Simulation summary

formula & symmetry & theory & cell volume V (Z = 4) [Å³] \\
\hline
Rb2LiMoF6 & Fm-3m & r2SCAN+U & 580.4 \\